Calculated properties

compound  space group  theory  theoretical band gap [eV]
K$_4$Ti$_5$(CN$_2$)$_{10}$  C2/m, no. 12  r2SCAN  0.00